DFT results

## TiV4Mn [C2/m]
r²SCAN + SOC results
Ti orbital moment for magnetization along the b axis: -0.005 μB